Calculations on electrons in InGaF6 in R-3 with r²SCAN + spin-orbit coupling yield a highest power factor normalised by the relaxation time at room temperature of 3.0 ×10¹⁰ W/(m K² s), a highest power factor normalised by the relaxation time at 600 K of 8.4 ×10¹⁰ W/(m K² s) and a highest power factor normalised by the relaxation time at 900 K of 15 ×10¹⁰ W/(m K² s). Calculations on rhombohedral Ga4CdAs4Se in R3m, #160 (at T = 300 K) with r²SCAN yield a cubic force at classical thermal amplitudes (% of harmonic) of 17, a percent 4-phonon contribution to τ⁻¹ of heat-carrying phonons of 13 and a coherences' conductivity κC as a percentage of total lattice thermal conductivity of 1. Calculations on monoclinic GaAgTeSe in Cc, #9 with r²SCAN+rVV10 and r²SCAN yield a maximum longitudinal piezoelectric coefficient e33* of 0.15 C/m2, a longitudinal d_max of 3.6 pC/N, a highest shear-mode piezoelectric charge coefficient of 9.7 pC/N, a hydrostatic d coefficient magnitude of 0.6 pC/N, a largest longitudinal open-circuit electric field per unit uniaxial stress of 35.3 mV m/N and a (k_t²)_max of 0.3 %. Calculations on tetragonal Pt2SrGeSi in P4/nmm, #129 with MN15-L (remark: doubtful: the cells may differ in a second way, such as a distortion that only some of them made, so their differences needn't come from the stated change) yield an electronic DOS in a window of about ±0.4 eV centered on the Fermi energy of 0.450 states/eV per atom.